Task: estimate the r²SCAN+rVV10 result for La8GeSe4S3 in R-3m.
Answer: reflectivity for light of wavelength 450 nm 21 %, reflectivity for light of wavelength 550 nm 22 %, reflectivity for light of wavelength 633 nm 25 % and reflectivity for light of wavelength 650 nm 27 %

Q: What does DFT (r2SCAN) give for Mg2Ni3Si5 in Cmc2_1?
A: The reflectivity for light of wavelength 450 nm is 54 %, the reflectivity for light of wavelength 550 nm is 51 %, the reflectivity for light of wavelength 633 nm is 52 % and the reflectivity for light of wavelength 650 nm is 52 %.